First-principles data

We ran r2SCAN+rVV10 with HSE06 band edges on P63/mmc Li3P(0001) on P63mc CdS(0001)A and found that its valence offset (film less substrate) is 1.47 eV and its conduction offset (film less substrate) is 0.559 eV.
We ran r2SCAN+rVV10 with HSE06 band edges on the I-42d CuInTe2(110)/F-43m SiC(110) interface and found that its valence offset (film less substrate) is 1.01 eV and its conduction offset (film less substrate) is -0.38 eV.